Computed values

At the rigid-ion Morse (force field) level, Sn3SiO8 in P3, No. 143 shows a volume of the conventional unit cell (12 atoms) of 294.9 Å³.
At the r²SCAN+rVV10 level, GaGe2SbTe6 in P1, No. 1 shows a volume of the conventional unit cell (Z = 1) of 335.3 Å³ and a volume per atom of 33.53 Å³.